When CoCaF₄ (001) (I4₁/a, No. 88) (10.9 Å thick layer) is calculated with LDA (remark: doubtful: it includes the strain energy of another functional's geometry), the surface energy is 0.76 J/m2. We ran r²SCAN on the (01-12) surface of Ga3SiAs3 (R3) and found that its surface energy is 0.86 J/m2.